1. NbSiC2 (No. 186): DFT (PBEsol) unit-cell volume 97.27 Å³, number of atoms in the cell 8, volume per atom 12.16 Å³
2. Mg2Cd6S3Se5 (Cm): MACE-MPA-0 (machine-learned potential) unit cell volume 895.6 Å³, number of atoms in the cell 32, volume per atom 27.99 Å³
3. Mo2V3NbSi4 (No. 38): PET-MAD-S 1.6 (machine-learned potential) conventional cell volume (20 atoms) 280.3 Å³
4. Sn3ZrS8 (No. 166): BLYP unit cell volume (hexagonal axes) 967.9 Å³, number of atoms in the cell 36, volume per atom 26.89 Å³
5. TiFeNiO5 (No. 38): PET-OMat-S (machine-learned potential) unit cell volume (32 atoms) 366.3 Å³
6. LaAsO3 (No. 14): r2SCAN meta-GGA unit cell volume (20 atoms) 303.2 Å³
7. NiTi2Si2 (No. 127): DFT (PBEsol) unit cell volume 135.6 Å³, number of atoms in the cell 10, volume per atom 13.56 Å³
8. Nb3Mo (Fm-3m): DFT (PBEsol) unit cell volume 268.8 Å³, number of formula units Z 4, volume per atom 16.80 Å³
9. TiMg2SiO6 (No. 146): rigid-ion Morse (force field) unit cell volume (hexagonal axes, 30 atoms) 297.1 Å³
10. MgCdS2 (I-42d): r²SCAN+rVV10 unit-cell volume (16 atoms) 379.2 Å³, volume per atom 23.70 Å³
11. PdCuNaH4 (No. 119): PET-OMAD-S (machine-learned potential) unit cell volume (Z = 2) 133.3 Å³
12. ZrZnN2 (No. 166): r²SCAN+D4 volume of the unit cell (hexagonal axes, Z = 6) 295.2 Å³, volume per atom 12.30 Å³
13. TiMoN2 (P-3m1): DFT (PBEsol) volume of the conventional unit cell 38.38 Å³, number of atoms in the cell 4
14. ZnCd2CaO4 (No. 156): MACE-MPA-0 (machine-learned potential) unit cell volume 128.9 Å³, number of formula units Z 1
15. PtCoFe6 (No. 123): EAM (force field) cell volume (8 atoms) 91.97 Å³
16. Pd (Fm-3m): DFT (PBEsol) unit-cell volume 58.12 Å³, number of atoms in the cell 4
17. MgSnZn3O5 (Imm2): HISS volume of the unit cell 258.6 Å³, number of atoms in the cell 20
18. BaIrCu2 (R3m): r2SCAN meta-GGA unit cell volume (hexagonal axes) 263.4 Å³, number of atoms in the cell 12, volume per atom 21.95 Å³
19. ThNa2P2 (No. 164): LDA+SOC cell volume V 116.6 Å³, number of atoms in the cell 5
20. RuNb2Te4 (No. 12): SevenNet-l3i5 (machine-learned potential) unit cell volume (14 atoms) 328.9 Å³
21. ordered Cd0.5Zn0.5O (No. 115): DFT (PBEsol) unit cell volume (4 atoms) 55.04 Å³
22. VSn2In3Ca3O14 (No. 150): DFT (PBEsol) volume of the unit cell (23 atoms) 324.6 Å³
23. Mn2LiAsS (No. 129): r2SCAN meta-GGA unit cell volume (Z = 2) 190.8 Å³, volume per atom 19.08 Å³
24. germanium-I: DFT (PBE) conventional cell volume 191.9 Å³, number of atoms in the cell 8